Calculated properties

trigonal RhCoNiAl3 in P3m1; r2SCAN (remark: doubtful); unit cell volume (6 atoms) 73.91 Å³
monoclinic LaY2C6 in C2/m; r2SCAN; unit cell volume (18 atoms) 268.7 Å³